First-principles data

Formula & Symmetry & Theory & μ_0M_s [T] & Electron spin polarisation at ε$_F$ [%] \\
\hline
SrCo$_2$Sb$_2$ (strontium cobalt antimonide) & I4/mmm & r2SCAN & 0.21 & -4 \\
strontium cerium iodide Sr2CeI6 & C2/m, No. 12 & r²SCAN+rVV10 & 0.059 & 100 \\